Computed values

compound & space group & case & method & remark & result & measured \\
\hline
Zr2VNi4As4 & Pm, #6 & - & r²SCAN & - & distance to the convex hull 34 meV atom⁻¹; cohesive energy 4.92 eV atom⁻¹; density of states at the Fermi energy 0.35 per eV per atom; band-structure Sommerfeld coefficient γ_band 9.2 mJ/(mol K²); density 7.56 g/cm³ & - \\
pure Au4Al & - & - & r²SCAN & - & ΔV/V on formation from the elements -1.32 %; formation energy (E_form) -102.5 kJ/mol; energy above competing phases -6.0 kJ/mol; tensile modulus 61.2 GPa; bulk modulus 142 GPa; shear modulus (μ) 21 GPa & - \\
Cs4RuO4 & C2/m & - & r2SCAN+rVV10 & - & vibrational entropy at 50 K 63.0 J/(mol K); vibrational entropy at 100 K 144.9 J/(mol K); vibrational entropy at 200 K 257.4 J/(mol K); vibrational entropy at 298 K 333.0 J/(mol K); vibrational entropy at 600 K 479.7 J/(mol K); vibrational entropy at 1000 K 592.2 J/(mol K) & - \\
Li4MgAu2Sn & P-4m2 & - & r²SCAN & - & distance to the convex hull 11 meV atom⁻¹; cohesive energy 2.76 eV atom⁻¹; density of states at the Fermi energy 0.28 per eV per atom; band-structure Sommerfeld coefficient γ_band 5.20 mJ/(mol K²); density 7.01 g/cm³; formation enthalpy with spin-orbit coupling -0.505 eV atom⁻¹ & - \\
2H-molybdenum ditelluride (MoTe2) & - & - & r2SCAN+rVV10 & - & vibrational entropy at 50 K 12.0 J/(mol K); vibrational entropy at 100 K 37.2 J/(mol K); vibrational entropy at 200 K 77.7 J/(mol K); vibrational entropy at 298 K 105.3 J/(mol K); vibrational entropy at 600 K 156.0 J/(mol K); vibrational entropy at 1000 K 193.8 J/(mol K) & standard entropy = 115.27 J/(mol K) \\
α-ferrous sulfate (FeSO4) & - & - & r2SCAN+U & - & vibrational entropy at 50 K 6.0 J/(mol K); vibrational entropy at 100 K 25.2 J/(mol K); vibrational entropy at 200 K 66.6 J/(mol K); vibrational entropy at 298 K 101.4 J/(mol K); vibrational entropy at 600 K 181.2 J/(mol K); vibrational entropy at 1000 K 250.8 J/(mol K) & standard entropy = 121 J/(mol K) (298.15 K) \\
Ti6Sn2S & P-62m, #189 & - & r²SCAN & - & distance to the convex hull 3 meV atom⁻¹; cohesive energy 4.83 eV atom⁻¹; density of states at the Fermi energy 0.76 per eV per atom; band-structure Sommerfeld coefficient γ_band 16.02 mJ/(mol K²); density 5.98 g/cm³; formation enthalpy with spin-orbit coupling -0.656 eV atom⁻¹ & - \\
MoCrCoIr & Pmmm, #47 & - & r²SCAN & - & distance to the convex hull 151 meV atom⁻¹; cohesive energy 5.26 eV atom⁻¹; density of states at the Fermi energy 0.81 per eV per atom; band-structure Sommerfeld coefficient γ_band 7.64 mJ/(mol K²); density 12.51 g/cm³; formation enthalpy with spin-orbit coupling -0.023 eV atom⁻¹ & - \\
Zr2VGa2 & P4/mbm & - & r²SCAN & - & distance to the convex hull 0.0 meV atom⁻¹; cohesive energy 4.93 eV atom⁻¹; density of states at the Fermi energy 0.27 per eV per atom; band-structure Sommerfeld coefficient γ_band 3.20 mJ/(mol K²); density 6.70 g/cm³ & - \\
GeSi5C6 & Pmm2, #25 & - & r²SCAN & - & lowest ω_opt(Γ) (< 0 if imaginary) 173.7 1/cm; mean coefficient of linear thermal expansion at T = 300 K 2.446 ×10⁻⁶ K⁻¹; Grüneisen constant γ at 300 K 0.747; constant-pressure heat capacity at 300 K 166.3 J/(mol K); entropy (298.15 K) 111.66 J/(mol K) & - \\
RuPdCuGe & F-43m & - & r²SCAN & - & distance to the convex hull 96 meV atom⁻¹; cohesive energy 4.71 eV atom⁻¹; density of states at the Fermi energy 0.42 per eV per atom; band-structure Sommerfeld coefficient γ_band 3.92 mJ/(mol K²); density 10.7 g/cm³ & - \\
YCuZnSi2 & I-4m2, #119 & - & r²SCAN & - & distance to the convex hull 41 meV atom⁻¹; cohesive energy 4.27 eV atom⁻¹; density of states at the Fermi energy 0.26 per eV per atom; band-structure Sommerfeld coefficient γ_band 3.10 mJ/(mol K²); density 5.59 g/cm³ & - \\
CaAs2O6 & P-31m, #162 & - & first-order quasi-harmonic phonons in HSE06 (with r2SCAN's k-mesh correction) & - & average linear thermal expansion coefficient at 300 K (HSE06) 6.3 ×10⁻⁶ K⁻¹; linear expansion coefficient α averaged over 300–1000 K with the HSE06 hybrid functional 7.8 ×10⁻⁶ K⁻¹; Grüneisen γ (300 K, HSE06) 0.91; HSE06 thermal pressure coefficient at 300 K 2.22 MPa/K; HSE06 bulk modulus (Reuss average) at 300 K 115.8 GPa; Cp(300 K) from HSE06 153.9 J/(mol K) & - \\
TaRuP & Pnma, #62 & fixed TaFeP cell & PBEsol+DMFT & - & linear specific heat coefficient γ 1.410 mJ/(mol K²) & - \\
C10H12Br2CuN4O2 & P-1, #2 & - & r2SCAN+rVV10 & - & vibrational entropy at 50 K 59 J/(mol K); vibrational entropy at 100 K 149 J/(mol K); vibrational entropy at 200 K 291 J/(mol K); vibrational entropy at 298 K 403 J/(mol K); vibrational entropy at 600 K 688 J/(mol K); vibrational entropy at 1000 K 970 J/(mol K) & - \\
TlSbO4 & P21/c, #14 & element: Tl & r2SCAN, harmonic & - & upper-to-lower edge frequency ratio of the lowest phonon band gap (r2SCAN, 1 if no gap) 1; zero-point vibrational energy (ZPVE) from the r2SCAN meta-GGA 64.4 meV atom⁻¹; S_vib(298 K, r2SCAN) 129.6 J/(mol K); centroid of the Tl-projected phonon DOS calculated with r2SCAN 112 1/cm; r²SCAN average force constant of thallium 228 N/m; RMS displacement of Tl along one axis at 0 K (r2SCAN) 0.0318 Å & - \\
TaAu4 & I4/mmm, #139 & - & r²SCAN & - & distance to the convex hull 0.0 meV atom⁻¹; cohesive energy 4.39 eV atom⁻¹; density of states at the Fermi energy 0.40 per eV per atom; band-structure Sommerfeld coefficient γ_band 4.70 mJ/(mol K²); density 18.42 g/cm³; formation enthalpy with spin-orbit coupling -0.077 eV atom⁻¹ & - \\
Zr2NbAu & P4/mmm, #123 & - & PBEsol+DMFT & - & linear specific heat coefficient γ 11.392 mJ/(mol K²) & - \\
GdCo2SiC & Cmcm, #63 & - & r²SCAN & - & distance to the convex hull 0.0 meV atom⁻¹; cohesive energy 5.66 eV atom⁻¹; density of states at the Fermi energy 0.31 per eV per atom; band-structure Sommerfeld coefficient γ_band 3.60 mJ/(mol K²); density 8.02 g/cm³ & - \\
UTe2Cl & Cmcm & - & r2SCAN+rVV10 & - & distance to the convex hull 140 meV atom⁻¹; cohesive energy 4.27 eV atom⁻¹; density of states at the Fermi energy 0.24 per eV per atom; band-structure Sommerfeld coefficient γ_band 2.24 mJ/(mol K²); density 7.47 g/cm³; formation enthalpy with spin-orbit coupling -1.157 eV atom⁻¹ & - \\
BaScCr2O8 & P-3m1 & - & r2SCAN+U & - & distance to the convex hull 70 meV atom⁻¹; density of states at the Fermi energy 0.41 per eV per atom; band-structure Sommerfeld coefficient γ_band 11.5 mJ/(mol K²); density 3.57 g/cm³ & - \\
TaMo & Cmmm, #65 & - & PET-OMAD-S (machine-learned potential) & - & lowest ω_opt(Γ) (< 0 if imaginary) 158.8 1/cm; mean coefficient of linear thermal expansion at T = 300 K 6.189 ×10⁻⁶ K⁻¹; Grüneisen constant γ at 300 K 1.688; constant-pressure heat capacity at 300 K 47.76 J/(mol K); entropy (298.15 K) 66.68 J/(mol K) & - \\
MgRhPtIn & F-43m & - & r²SCAN & - & distance to the convex hull 38 meV atom⁻¹; cohesive energy 4.48 eV atom⁻¹; density of states at the Fermi energy 0.62 per eV per atom; band-structure Sommerfeld coefficient γ_band 5.84 mJ/(mol K²); density 11.32 g/cm³; formation enthalpy with spin-orbit coupling -0.656 eV atom⁻¹ & - \\
Y3RuIn3Sn2 & P-62m, #189 & - & r²SCAN & - & distance to the convex hull 0.0 meV atom⁻¹; cohesive energy 4.26 eV atom⁻¹; density of states at the Fermi energy 0.24 per eV per atom; band-structure Sommerfeld coefficient γ_band 5.04 mJ/(mol K²); density 7.22 g/cm³; formation enthalpy with spin-orbit coupling -0.671 eV atom⁻¹ & - \\
Ag5MnSe5 & C2/m, #12 & - & r²SCAN & - & distance to the convex hull 59 meV atom⁻¹; cohesive energy 2.96 eV atom⁻¹; density of states at the Fermi energy 0.37 per eV per atom; band-structure Sommerfeld coefficient γ_band 9.6 mJ/(mol K²); density 6.92 g/cm³ & - \\
Sr4H3F5 & P-43m, #215 & - & r²SCAN & - & mean coefficient of linear thermal expansion at T = 300 K 16.05 ×10⁻⁶ K⁻¹; Grüneisen constant γ at 300 K 1.485; constant-pressure heat capacity at 300 K 232.4 J/(mol K); entropy (298.15 K) 274.1 J/(mol K) & - \\
Ac2RhBr & R-3m, #166 & - & r2SCAN+rVV10 & - & distance to the convex hull 0.0 meV atom⁻¹; cohesive energy 5.04 eV atom⁻¹; density of states at the Fermi energy 0.20 per eV per atom; band-structure Sommerfeld coefficient γ_band 1.84 mJ/(mol K²); density 8.07 g/cm³; formation enthalpy with spin-orbit coupling -1.284 eV atom⁻¹ & - \\
Sc2Ni & Fd-3m, #227 & temperature: 300 & self-consistent phonons (a learned potential corrected by r2SCAN, on DFT's structure as the potential relaxed it when warm) & - & vibrational entropy at 300 K by SCPH in a potential corrected to r2SCAN 100.5 J/(mol K); lattice anharmonicity σ at 300 K (SCPH with an r²SCAN-corrected force field, zero-point effects omitted) 0.23 & - \\
VSnS2Se2 & P2/m & sheet, 1 layer & PBEsol+DMFT & - & linear specific heat coefficient γ 11.118 mJ/(mol K²) & - \\
silicon aluminum oxynitride glass (Si0.78Al0.22O0.515N0.916) & - & - & r2SCAN+rVV10 & a learned potential made the glass & phonon entropy at 300 K 1.35 k_B per atom; zero-point energy (ZPE) 106 meV atom⁻¹ & - \\
YNi2Ga5 & Immm, #71 & - & r2SCAN, quasi-harmonic to first order, at constant pressure, with the electrons' part, if any & - & CP (r²SCAN, T = 300 K) 195.2 J/(mol K) & - \\
Pt9Si & Cmcm, #63 & - & PET-OMat, harmonic, at constant volume, on a structure that the potential relaxed and DFT didn't & - & harmonic vibrational heat capacity at T = 298 K using a machine-learning force field (MLFF) 239 J/(mol K) & - \\